Computed values

| Crystal | Space group | Functional | Result |
|---|---|---|---|
| AgSbSe | Pnma | r2SCAN+rVV10 | cell volume V (12 atoms) 346.6 Å³ |
| In2 La1 Pd1 | Cmcm, No. 63 | DFT-r2SCAN | unit cell volume 381.8 Å³; number of atoms in the cell 16; volume per atom 23.86 Å³ |
| Cu4 Ni3 Y2 | Fmmm, No. 69 | DFT-r2SCAN | volume of the unit cell (36 atoms) 520.2 Å³; volume per atom 14.45 Å³ |
| SrPt3ZnB | P6/mmm | DFT-r2SCAN | volume of the conventional unit cell (12 atoms) 196.3 Å³ |
| Ta3VO10 | Pmm2 | PET-MAD-S 1.6 (machine-learned potential) | conventional cell volume (Z = 1) 169.0 Å³; volume per atom 12.07 Å³ |
| Ba4 Ca1 Te5 | R-3m, No. 166 | DFT-r2SCAN | unit cell volume (hexagonal axes) 1247 Å³; number of formula units Z 3; volume per atom 41.58 Å³ |
| HfTiN2 | P4/mmm | DFT-r2SCAN | conventional cell volume 42.56 Å³; number of atoms in the cell 4 |
| Ba3 Ca1 O8 Si2 | P-3m1, No. 164 | DFT-r2SCAN | cell volume V 213.5 Å³; number of atoms in the cell 14 |
| Cd8 S3 Se5 | C2/m, No. 12 | PW91 | conventional cell volume 722.0 Å³; number of formula units Z 2 |
| Cs5 Ga3 Se7 | C2/m, No. 12 | r2SCAN+rVV10 | unit-cell volume 2120 Å³; number of atoms in the cell 60 |
| W2Cr3Mo | Amm2 | HSEsol | unit-cell volume (Z = 2) 159.3 Å³ |
| As1 Li1 Ni1 O4 | Imma, No. 74 | DFT-r2SCAN | volume of the unit cell 268.8 Å³; number of atoms in the cell 28; volume per atom 9.600 Å³ |
| Ge1 Hf1 O4 | Cmmm, No. 65 | DFT-r2SCAN | unit cell volume 130.8 Å³; number of atoms in the cell 12 |
| Co5 Fe1 O8 | R-3m, No. 166 | PBE+U | unit cell volume (hexagonal axes) 418.3 Å³; number of formula units Z 3 |
| NaAgSe | P4/nmm | DFT-r2SCAN | volume of the conventional unit cell 139.8 Å³; number of formula units Z 2; volume per atom 23.30 Å³ |
| Nb3 O20 V5 | P4/n, No. 85 | r2SCAN+U | cell volume (56 atoms) 722.4 Å³ |
| Pd1 Sn4 | Ccce, No. 68 | DFT-PBEsol | unit-cell volume (Z = 4) 478.8 Å³ |
| Sr2ScAg3 | P4/mmm | PET-OMat-S (machine-learned potential) | unit cell volume (6 atoms) 159.9 Å³ |
| Pt12 Sc1 Sn3 | P4/mmm, No. 123 | DFT-r2SCAN | unit cell volume 258.6 Å³; number of formula units Z 1 |
| Ir1 Mg2 Si2 | P4/mbm, No. 127 | r2SCAN+SOC | unit cell volume (10 atoms) 160.9 Å³; volume per atom 16.09 Å³ |
| Mg2Cu | Fddd | rev-vdW-DF2 | unit cell volume (48 atoms) 861.6 Å³ |
| Ag5 F8 Li3 | R-3m, No. 166 | DFT-r2SCAN | volume of the conventional unit cell (hexagonal axes) 589.0 Å³; number of formula units Z 3 |
| NiAs-type PtBi | P6_3/mmc, No. 194 | PET-MAD-S 1.6 (machine-learned potential) | cell volume 92.26 Å³; number of atoms in the cell 4 |
| Ag1 Al1 S2 | P3m1, No. 156 | DFT-PBEsol | unit cell volume 71.50 Å³; number of atoms in the cell 4 |